LiInSnSe4 (I-4) was studied in r²SCAN+rVV10, where its net spin moment equals 0.00 Bohr magnetons per atom.
Ti5VIr4 (Pmma) was studied in r²SCAN, where its net spin moment equals 0.00 Bohr magnetons per atom.